monoclinic La6BiSb3As2 in C2/m by r2SCAN+rVV10 -> distance to the convex hull 23 meV per atom, cohesive energy Ec 5.10 eV/atom, DOS(EF) 0.07 per eV per atom, band value of the electronic specific heat coefficient 1.9 mJ/(mol K²), crystal density 6.49 g cm⁻³, E_form (SOC) -1.569 eV/atom
triclinic La2GeO4(CO3) in P-1 by r²SCAN -> entropy of lattice vibrations at 50 K 18 J/(mol K), entropy of lattice vibrations at 100 K 63 J/(mol K), entropy of lattice vibrations at 200 K 152 J/(mol K), entropy of lattice vibrations at 298 K 222 J/(mol K), entropy of lattice vibrations at 600 K 377 J/(mol K), entropy of lattice vibrations at 1000 K 506 J/(mol K)
tetragonal Co2AlSi in P4/mmm by PBEsol+DMFT -> Sommerfeld constant 21.844 mJ/(mol K²)
Nb4N5 in I4/m by r2SCAN, harmonic, at constant volume -> lattice specific heat at 298 K in the harmonic approximation (r2SCAN) 167.4 J/(mol K)
tetragonal Ca3MgTe4 in P4/mmm by r2SCAN+rVV10 -> heat capacity at constant volume (50 K) 88.0 J/(mol K), heat capacity at constant volume (100 K) 151.2 J/(mol K), heat capacity at constant volume (200 K) 184.8 J/(mol K), heat capacity at constant volume (298 K) 192.8 J/(mol K), heat capacity at constant volume (600 K) 197.6 J/(mol K), heat capacity at constant volume (1000 K) 199.2 J/(mol K)
rhombohedral Y2Ag2Zn15 in R-3m by r²SCAN -> distance to the convex hull 0.0 meV per atom, cohesive energy Ec 2.17 eV/atom, DOS(EF) 0.34 per eV per atom, band value of the electronic specific heat coefficient 15.4 mJ/(mol K²), crystal density 7.59 g cm⁻³
orthorhombic ScMn3C2 in Amm2 by r²SCAN -> distance to the convex hull 92 meV per atom, cohesive energy Ec 5.02 eV/atom, DOS(EF) 0.53 per eV per atom, band value of the electronic specific heat coefficient 7.50 mJ/(mol K²), crystal density 5.52 g cm⁻³
hexagonal La3AgGeS7 in P63, element: Ag by r2SCAN, harmonic -> r2SCAN ratio of the top to the bottom of the first phonon gap (1 if gapless) 1.22, ZPVE (r²SCAN) 34.9 meV per atom, vibrational contribution to the entropy at 298 K using the r²SCAN functional 388 J/(mol K), Ag phonon band center from r2SCAN 106 cm⁻¹, r²SCAN average force constant of silver 98 N/m, square root of the one-axis MSD of silver atoms at 0 K calculated with the r²SCAN functional 0.0439 Å
orthorhombic Ba2ScGaSe5 in Cmc21 by r2SCAN+rVV10 -> entropy of lattice vibrations at 50 K 50.4 J/(mol K), entropy of lattice vibrations at 100 K 139.5 J/(mol K), entropy of lattice vibrations at 200 K 270.0 J/(mol K), entropy of lattice vibrations at 298 K 353.7 J/(mol K), entropy of lattice vibrations at 600 K 507.6 J/(mol K), entropy of lattice vibrations at 1000 K 621.9 J/(mol K)
Mo2ZrS4Te2 in P-3m1 by PBEsol+DMFT -> Sommerfeld constant 3.888 mJ/(mol K²)
orthorhombic Y6PtAg5 in Cmmm by r²SCAN -> distance to the convex hull 5 meV per atom, cohesive energy Ec 4.22 eV/atom, DOS(EF) 0.57 per eV per atom, band value of the electronic specific heat coefficient 16.2 mJ/(mol K²), crystal density 7.54 g cm⁻³, E_form (SOC) -0.492 eV/atom
B2 YZn in Pm-3m by r²SCAN -> heat capacity at constant volume (50 K) 23.0 J/(mol K), heat capacity at constant volume (100 K) 39.8 J/(mol K), heat capacity at constant volume (200 K) 47.0 J/(mol K), heat capacity at constant volume (298 K) 48.6 J/(mol K), heat capacity at constant volume (600 K) 49.6 J/(mol K), heat capacity at constant volume (1000 K) 49.8 J/(mol K)
Ti2I5Br in Amm2 by PBEsol+DMFT -> Sommerfeld constant 52.144 mJ/(mol K²)
Mg3Rh4Al in P4/mmm by r²SCAN -> distance to the convex hull 8 meV per atom, cohesive energy Ec 4.49 eV/atom, DOS(EF) 0.39 per eV per atom, band value of the electronic specific heat coefficient 7.36 mJ/(mol K²), crystal density 7.42 g cm⁻³
tetragonal MnPd5Zn4 in P4/mmm by r²SCAN -> distance to the convex hull 2 meV per atom, cohesive energy Ec 3.54 eV/atom, DOS(EF) 0.23 per eV per atom, band value of the electronic specific heat coefficient 5.4 mJ/(mol K²), crystal density 9.99 g cm⁻³
CaZn4Si3 in P4/mmm by r²SCAN -> distance to the convex hull 71 meV per atom, cohesive energy Ec 2.92 eV/atom, DOS(EF) 0.16 per eV per atom, band value of the electronic specific heat coefficient 3.12 mJ/(mol K²), crystal density 4.60 g cm⁻³
Ca3PCl3 in Pm-3m by r²SCAN -> lowest Γ-point phonon frequency excluding acoustic modes (imaginary reported as negative) 77.10 cm⁻¹, coefficient of linear expansion at 300 K averaged over the three principal axes 12.83 10⁻⁶/K, mean Gruneisen parameter ⟨γ⟩ (300 K) 1.150, isobaric heat capacity at 300 K 165.90 J/(mol K), S(298.15 K) 231.63 J/(mol K)
Cs2KCuF6 in Fm-3m by r²SCAN -> entropy of lattice vibrations at 50 K 44 J/(mol K), entropy of lattice vibrations at 100 K 119 J/(mol K), entropy of lattice vibrations at 200 K 238 J/(mol K), entropy of lattice vibrations at 298 K 322 J/(mol K), entropy of lattice vibrations at 600 K 486 J/(mol K), entropy of lattice vibrations at 1000 K 612 J/(mol K)
Sc4TiN5 in I4/mmm by r²SCAN -> distance to the convex hull 15 meV per atom, cohesive energy Ec 6.60 eV/atom, DOS(EF) 0.15 per eV per atom, band value of the electronic specific heat coefficient 3.6 mJ/(mol K²), crystal density 4.52 g cm⁻³
monoclinic La6Ru2Pd in C2/m by r²SCAN -> distance to the convex hull 47 meV per atom, cohesive energy Ec 4.84 eV/atom, DOS(EF) 0.96 per eV per atom, band value of the electronic specific heat coefficient 20.43 mJ/(mol K²), crystal density 6.69 g cm⁻³
La2Au4InSn3 in P-4m2 by r²SCAN -> distance to the convex hull 0.0 meV per atom, cohesive energy Ec 4.07 eV/atom, DOS(EF) 0.35 per eV per atom, band value of the electronic specific heat coefficient 8.2 mJ/(mol K²), crystal density 10.5 g cm⁻³, E_form (SOC) -0.710 eV/atom
hexagonal LuAgSn in P-62m by r²SCAN -> distance to the convex hull 15 meV per atom, cohesive energy Ec 4.02 eV/atom, DOS(EF) 0.13 per eV per atom, band value of the electronic specific heat coefficient 0.90 mJ/(mol K²), crystal density 9.87 g cm⁻³, E_form (SOC) -0.533 eV/atom
tetragonal NbSiSb in P4/nmm by PBEsol+DMFT -> Sommerfeld constant 1.359 mJ/(mol K²)
tetragonal Ti2GeAsTe2 in P-4m2 by PBEsol+DMFT -> Sommerfeld constant 6.588 mJ/(mol K²)
tetragonal CoSn4 in P4/nbm, +1% biaxial strain in the (001) plane by PBEsol+DMFT -> Sommerfeld constant 5.380 mJ/(mol K²)
tetragonal LaCoGeN(1 0 0) surface in P4/nmm, 5.7 Å film by PBEsol+DMFT -> Sommerfeld constant 17.552 mJ/(mol K²)
trigonal Zr3VP4 in P3m1 by PBEsol+DMFT -> Sommerfeld constant 15.088 mJ/(mol K²)
rhombohedral FeAl(BO3)2 in R-3 by r2SCAN+U -> entropy of lattice vibrations at 50 K 2 J/(mol K), entropy of lattice vibrations at 100 K 14 J/(mol K), entropy of lattice vibrations at 200 K 60 J/(mol K), entropy of lattice vibrations at 298 K 110 J/(mol K), entropy of lattice vibrations at 600 K 235 J/(mol K), entropy of lattice vibrations at 1000 K 348 J/(mol K)
monoclinic Ba6PtAu2O in P21/c by r²SCAN -> distance to the convex hull 55 meV per atom, cohesive energy Ec 3.80 eV/atom, DOS(EF) 0.57 per eV per atom, band value of the electronic specific heat coefficient 13.5 mJ/(mol K²), crystal density 6.74 g cm⁻³, E_form (SOC) -1.029 eV/atom
tetragonal Fe2Ge in I4/mmm by PBEsol+DMFT -> Sommerfeld constant 110.07 mJ/(mol K²)
La3Y13 in Amm2 by r²SCAN -> distance to the convex hull 27 meV per atom, cohesive energy Ec 4.06 eV/atom, DOS(EF) 1.04 per eV per atom, band value of the electronic specific heat coefficient 39.2 mJ/(mol K²), crystal density 4.72 g cm⁻³
cubic TiNb2V(1 1 0) surface in F-43m, 9.0 Å film by PBEsol+DMFT -> Sommerfeld constant 30.148 mJ/(mol K²)